Calculated properties

orthorhombic Sc<sub>3</sub>NiC<sub>4</sub> [Immm, orthorhombic] by r2SCAN => vibrational Helmholtz energy A<sub>vib</sub> at 50 K 76 meV per atom, vibrational Helmholtz energy A<sub>vib</sub> at 100 K 75 meV per atom, vibrational Helmholtz energy A<sub>vib</sub> at 200 K 70 meV per atom, vibrational Helmholtz energy A<sub>vib</sub> at 298 K 57 meV per atom, vibrational Helmholtz energy A<sub>vib</sub> at 600 K -16 meV per atom, vibrational Helmholtz energy A<sub>vib</sub> at 1000 K -167 meV per atom
cubic NaSrHfBiO<sub>6</sub> [F-43m, cubic] by WC => volume 14 Å3/atom
tetragonal Ni<sub>7</sub>Sn<sub>2</sub>SiP<sub>2</sub> [I4/mmm, tetragonal] by r2SCAN => distance between the nearest nickel and phosphorus atoms 2.16 Å, d<sub>NN</sub>(Ni–Ni) 2.46 Å, distance between the nearest nickel and silicon atoms 2.46 Å, distance between the nearest nickel and tin atoms 2.56 Å
triclinic Ca<sub>2</sub>FeNpO<sub>6</sub> [P-1, triclinic] by HSE06 => largest magnitude of the magnetisation integrated over one Fe-centred atomic sphere 3.35 μ_B, largest magnitude of the magnetisation integrated over one Np-centred atomic sphere 1.13 μ_B
rhombohedral Ca<sub>2</sub>SnBr<sub>6</sub> [R-3m, rhombohedral] by r2SCAN+rVV10 => formation energy -1.8 eV per atom
film of hexagonal CrSi<sub>2</sub> (10-10) on cubic La<sub>2</sub>Hf<sub>2</sub>O<sub>7</sub> (110) by r2SCAN+rVV10 => shortest interfacial contact distance 1.70 Å
cubic Ti<sub>6</sub>Ga<sub>2</sub>O [Fm-3m, cubic] by optB88-vdW => volume 15 Å3/atom
Janus SnSeS [P3m1, trigonal] by r2SCAN+rVV10 => square root of the per-axis mean-square displacement (MSD) of Sn at 0 K 0.039 Å, square root of the per-axis mean-square displacement (MSD) of Se at 0 K 0.043 Å, square root of the per-axis mean-square displacement (MSD) of S at 0 K 0.052 Å
hexagonal Ta<sub>4</sub>InC<sub>2</sub>S [P-6m2, hexagonal] by r2SCAN => principal EFG component V<sub>zz</sub> at the In site -21.2 ×10²¹ V/m², asymmetry parameter of the electric field gradient at In 0.00, magnitude of C<sub>Q</sub>(In) 395 MHz, frequency of the uppermost In NQR line 65.8 MHz, principal EFG component V<sub>zz</sub> at the C site 0.31 ×10²¹ V/m², asymmetry parameter of the electric field gradient at C 0.00
YAcO2Se [P4mm, no. 99] by r2SCAN => principal EFG component V<sub>zz</sub> at the Y site 8.80 ×10²¹ V/m², asymmetry parameter of the electric field gradient at Y 0.00, principal EFG component V<sub>zz</sub> at the Ac site 18.4 ×10²¹ V/m², asymmetry parameter of the electric field gradient at Ac 0.00, principal EFG component V<sub>zz</sub> at the O site 0.59 ×10²¹ V/m², asymmetry parameter of the electric field gradient at O 0.83
trigonal Pd<sub>7</sub>Cu<sub>4</sub>Sn [P-3m1, trigonal] by r2SCAN => density of states at the Fermi level with spin-orbit coupling 0.37 per eV per atom
orthorhombic ordered Sc<sub>7</sub>Hf<sub>0.5</sub>Ti<sub>0.5</sub> [Amm2, orthorhombic] by r2SCAN => ρλ product along the least favorable axis 32.6 ×10⁻¹⁶ Ω m², degree of transport spin polarisation 36 %
film of cubic ZrRh<sub>3</sub> (100) on hexagonal InN (10-10) by r2SCAN+rVV10 => shortest interfacial contact distance 2.09 Å, interface dipole barrier 0.12 eV
monoclinic SrZnGa [C2/m, monoclinic] by r2SCAN => intensity reflection coefficient at 450 nm 51 %, intensity reflection coefficient at 550 nm 58 %, intensity reflection coefficient at 633 nm 55 %, intensity reflection coefficient at 650 nm 55 %
orthorhombic LaAu<sub>5</sub>Si<sub>2</sub> [Immm, orthorhombic] by r2SCAN => real dielectric function ε<sub>1</sub>(633 nm) -3.3, ε<sub>2</sub> at 633 nm 18
β-Ga<sub>2</sub>O<sub>3</sub> (001) covered by Ni<sub>3</sub>B by r2SCAN with HSE06 band edges (remark: this method failed its lab check) => n-type barrier height 0.56 eV, p-type barrier height 3.63 eV
rhombohedral Zn<sub>4</sub>CO [R3m, rhombohedral] by r2SCAN => volumetric mass density 5.35 g/cm3, E<sub>hull</sub> (compound itself excluded from the hull) 506 meV per atom, atomization energy per atom 2.76 eV per atom, total density of states (TDOS) at E<sub>F</sub> 0.18 per eV per atom
cubic ZnScPdNi [F-43m, cubic] by r2SCAN => calculated energy gap 0.0 eV
hexagonal Ti<sub>4</sub>SnC<sub>2</sub>P [P-6m2, hexagonal] by r2SCAN => DOS-weighted average of E − E<sub>F</sub> over occupied C 2p states -3.39 eV, n(P 3p) per atom summed over filled states 3.8, DOS-weighted average of E − E<sub>F</sub> over occupied P 3p states -3.32 eV
triclinic TeSe<sub>3</sub>O [P1, triclinic], (1-11) slab by r2SCAN+rVV10 => surface energy σ 0.3 J/m2
triclinic ordered Cs<sub>0.5</sub>Rb<sub>1.5</sub>Cd<sub>2</sub>OS<sub>2</sub> [P1, triclinic], at the lattice parameters of CsRb<sub>3</sub>Cd<sub>4</sub>O<sub>2</sub>Se<sub>4</sub> by r2SCAN => conduction-band effective mass 0.27 m0
Ti4InN2S [P-6m2], Cd substituting for In, 1 in 4 by LDA (remark: doubtful: it includes the strain energy of another functional's geometry) => substitution energy 0.3 eV
tetragonal Pd<sub>15</sub>AuIn<sub>4</sub> [P4/mmm, tetragonal] by r2SCAN => absorptive part of the interband relative permittivity at 3 eV 9.8, absorptive part of the interband relative permittivity at 5 eV 5.6
monoclinic HfTe<sub>3</sub> (10-1)/orthorhombic MoO<sub>3</sub> (100) interface by r2SCAN+rVV10 with HSE06 band edges (remark: this method failed a lab check: a barrier's change between two metals on one substrate) => n-type barrier height 0.269 eV, p-type barrier height 2.93 eV
MnCo2PtNi4 [P4/mmm] by PBEsol => polycrystalline longitudinal sound velocity 5.599 km/s, polycrystalline transverse sound velocity 3.047 km/s, Debye temperature from elastic wave velocities 451.8 K
monoclinic CaCuSbTe<sub>3</sub> [P2<sub>1</sub>/m, monoclinic] by r2SCAN+rVV10 => elastic constant C<sub>44</sub> 15.6 GPa, elastic constant C<sub>55</sub> 17.9 GPa, elastic constant C<sub>66</sub> 32.3 GPa, elastic constant C<sub>15</sub> -1.4 GPa, elastic constant C<sub>25</sub> -1.1 GPa, elastic constant C<sub>35</sub> -2.4 GPa
trigonal CsCrVI<sub>6</sub> [P312, trigonal] by r2SCAN+U+rVV10 => energy above the hull (EAH) 66 meV per atom, volumetric mass density 4.27 g/cm3, spin-orbit-corrected formation energy per atom -0.844 eV per atom
tetragonal CaSc<sub>2</sub>Au<sub>3</sub> [P4/mmm, tetragonal] by SevenNet-l3i5 (machine-learned potential) => min. optical phonon freq. at Γ (imag. as negative) 39.19 cm^-1
trigonal SnSi<sub>11</sub> [P3m1, trigonal], at the lattice parameters of GeSi<sub>11</sub> by LDA => average DOS within approximately ±0.4 eV of the Fermi level 0.098 states/eV per atom
cubic Na<sub>6</sub>PdF<sub>8</sub> [Fm-3m, cubic] by HSE06 (remark: the magnetic order is undecided) => maximum local magnetic moment 1.43 μ_B, μ_0M_s 0.00 T, min(E<sub>non</sub>-FM) − E<sub>FM</sub> -1 meV per magnetic atom
monoclinic C<sub>19</sub>H<sub>13</sub>ClO<sub>2</sub> [P2<sub>1</sub>, monoclinic] by r2SCAN + spin-orbit coupling => valence-band spin splitting Δ<sub>v</sub> 0.00 meV, conduction band spin-splitting energy 0.00 meV
gahnite (zinc aluminate), neutral missing Zn atom (V<sub>Zn</sub>), under zinc-rich conditions by r2SCAN => formation energy of the unrelaxed defect 7.64 eV, variation of the total magnetic moment 2 μ_B